Computed values

According to r²SCAN+rVV10, Lu2PbSe4 (Pnma) has a hole mass (along c) of 0.55 m_e, a hole mass (along a) of 1.3 m_e and a hole mass (along b) of 1.5 m_e.

According to HSE, an Ag8Sc(110) slab (I4/mmm) (18.3 Å film) has a calculated band gap of 0.00 eV.

At the r²SCAN+rVV10 level, GdRb2Se4Y (P-3m1) shows a calculated band gap of 2.32 eV.

According to r²SCAN, AgPd (Pmmn) has a states at the Fermi level of 0.36 per eV per atom.

At the r²SCAN level, CoFeGaTa (F-43m) shows a net moment of 0.00 μB per atom.

According to r²SCAN, GeRhZr4 (I422) has a colour CIELAB (L*) of 80, a colour CIELAB (a*) of 5, a colour CIELAB (b*) of 5 and a colour CIELAB (C*) of 7.

At the r²SCAN+SOC level, a neutral iridium-site vacancy (site 2 of 2) in B2Ir3 (Fdd2) (30-atom cell, B-rich) (remark: doubtful: it includes the strain energy of another functional's geometry) shows a defect formation energy of 1.68 eV.

At the r²SCAN+rVV10 with HSE06 band edges level, a native copper interstitial in P-phase copper(I) tetrathiomolybdate shows a unpaired electrons (charge +1) of 0.00 and a unpaired electrons (charge 0) of 1.

At the r²SCAN level, AlAuTe2 (I-42d) shows a mean electron mass of 0.07 electron masses.

According to r²SCAN+rVV10, Br9Cd2Cs3Pb (P-3m1) has an energy of formation of -1.48 eV per atom.

According to r²SCAN, the (010) surface of FePd5 (Cmmm) (ending in 2 Pd over FePd) has an outer atoms move out from slab middle (Pd) of -0.03 Å.

At the r²SCAN+U and HSE06 level, Na3Co(CO3)(PO4) (sodium cobalt carbonophosphate) (P21) shows an elastic constant (C46) of 0.8 GPa.

At the r²SCAN level, Sc6Rh2Ag (Immm) shows a width of hyperbolic range of 0.00 eV and a mean interband ε2 from 800 to 2500 nm of 41.

At the r²SCAN level, GaNa2Pt3 (R-3m) shows a density of 11.18 g/cm³, an energy above competing phases of -63 meV/atom, a cohesive energy of 4.24 eV/atom and a states at Fermi level of 0.34 per eV per atom.

According to r²SCAN, O6Sb2TiZn (P1) (remark: signs depend on the cell's orientation) has a piezoelectric stress coefficient (e31) of 0.14 C/m², a piezoelectric stress coefficient (e32) of -0.01 C/m², a piezoelectric stress coefficient (e33) of 1.33 C/m², a piezoelectric stress coefficient (e34) of -0.11 C/m², a piezoelectric stress coefficient (e35) of -0.58 C/m² and a piezoelectric stress coefficient (e36) of -0.09 C/m².

At the PET-OMAD-S (machine-learned potential) level, HfO2 (C2/m) shows a bulk modulus of 178 GPa. In the lab, HfO2 (PbCl2 type, Pnma) shows a bulk modulus of 340 GPa.

According to r²SCAN+rVV10, orthorhombic GdScO3(100) grown on monoclinic La2Si2O7(011) has a work of separation of 1.50 J/m², a shortest distance across of 2.20 Å and an interface dipole of 3.19 eV.

At the r²SCAN + spin-orbit coupling level, CoRu2Sc3Sn3 (P-62m) shows an orbital moments (spins along c, Co) of 0.043 μB, an orbital moments (spins along c, Ru) of 0.002 μB, an orbital moments (spins along a, Co) of 0.064 μB and an orbital moments (spins along a, Ru) of 0.001 μB.

At the r²SCAN level, AgAs2Sc (P4/nmm) shows a plasma frequency of 4.70 eV, a rms Fermi velocity of 7.91 ×10⁵ m/s, a resistivity times mean free path of 21.6 ×10⁻¹⁶ Ω m², a lowest plasma frequency of 1.77 eV, a highest plasma frequency of 5.62 eV and a resistivity times mean free path along best axis of 15.8 ×10⁻¹⁶ Ω m².

According to r²SCAN, NiPTa (Pnma) (remark: without LO-TO splitting) has a top optical phonon of 419 cm⁻¹.

At the r²SCAN level, Sc2GaSn (P21/m) shows a field gradient Vzz (Ga) of -5.15 ×10²¹ V/m², a field gradient's asymmetry (Ga) of 0.04, a quadrupole coupling size (Ga) of 21.3 MHz, a highest NQR line (Ga) of 10.7 MHz, a field gradient Vzz (Sn) of -8.11 ×10²¹ V/m² and a field gradient's asymmetry (Sn) of 0.55.

At the r²SCAN level, F15LaZr3 (R3m) (remark: signs depend on the cell's orientation) shows a second-harmonic coefficient (d33) of -0.26 pm/V, a second-harmonic coefficient (d22) of -0.24 pm/V and a second-harmonic coefficient (d31) of 0.18 pm/V.

At the AM05 level, ordered AlSnSe0.5S1.5 (Fmm2) shows a volume of 23.9 Å³ per atom.

According to r²SCAN, Cu2MnPd9 (P4/mmm) has a states at the Fermi level of 0.85 per eV per atom.

At the r²SCAN level, MgTe (magnesium telluride) (P42/mnm) (at 0.5 GPa) shows a lowest optical phonon at the zone centre (negative if imaginary) of 10.64 cm⁻¹, a mean electronic relative permittivity of 4.759, a long-wavelength refractive index (mean over directions) of 2.182 and a birefringence (extraordinary less ordinary index) of 0.000.

According to GGA-PBEsol, AgBaMnNaO8V2 (P3m1) has a largest spin moment on one atom of 4.205 μB.

At the HSE level, a pair made of gallium substituting for aluminum and magnesium substituting for aluminum in wurtzite aluminum nitride (P63mc) (remark: shallow levels aren't counted) shows a highest stable charge of 0 e and a lowest stable charge of -1 e.

At the r²SCAN level, niobium substituting for titanium in B4HfTi2 (Immm) (1 in 10) shows a lattice constant a of 3.093 Å, a lattice constant b of 3.362 Å, a lattice constant c of 13.95 Å, a mean distance from the doped site to its 7 nearest neighbours of 2.414 Å and a change in volume per atom of 0.421 %.

At the DD-RSH-CAM level, a germanium-on-nitrogen antisite defect in chalcopyrite BeGeN2 (remark: further charges may be stable) shows a transition level above valence band (+3/+2) of 1.45 eV, a transition level below conduction band (+3/+2) of 3.68 eV, a transition level above valence band (+2/+1) of 1.47 eV, a transition level below conduction band (+2/+1) of 3.67 eV, a transition level above valence band (+1/0) of 2.25 eV and a transition level below conduction band (+1/0) of 2.88 eV.

At the r²SCAN+U level, Na3Fe(AsO4)(BO3) (P21/m) shows an energy of formation of -2.02 eV per atom.

According to r²SCAN, La8CuAu2 (C2/m) has an absorption of a small sphere in water (400 to 700 nm) of 19 μm²/μm³ and an absorption of a small sphere in water (700 to 1350 nm) of 3.9 μm²/μm³.

According to r²SCAN+D3(BJ), HfNbWC3 (P3m1) has a calculated band gap of 0.00 eV.